With PBEsol, we obtain for LuScNi4O8 (space group C2/m) a unit-cell volume (Z = 2) of 300.4 Å³ and a volume per atom of 10.73 Å³.
Calculations on La6InAgZn4 (space group #139) with HSE06 yield a unit-cell volume (Z = 2) of 670.0 Å³.
Calculations on MnCoGe (space group #186) with r2SCAN yield a unit-cell volume of 76.92 Å³, a number of atoms in the cell of 6 and a volume per atom of 12.82 Å³.
Calculations on NbAl2 (space group #225) with r2SCAN yield a unit-cell volume of 241.3 Å³ and a number of atoms in the cell of 12.
Calculations on YTiNO2 (space group #24) with r2SCAN yield a unit-cell volume of 230.2 Å³, a number of formula units Z of 4 and a volume per atom of 11.51 Å³.
Calculations on Mg2TeO5 (space group Cmcm) with HSE06 yield a unit-cell volume of 388.5 Å³ and a number of atoms in the cell of 32.
With MACE-MPA-0 (machine-learned potential), we obtain for FePdNi (space group #187) a unit-cell volume (3 atoms) of 39.39 Å³ and a volume per atom of 13.13 Å³.
With r2SCAN, we obtain for TlBi3O4I2 (space group #38) a unit-cell volume (20 atoms) of 466.4 Å³ and a volume per atom of 23.32 Å³.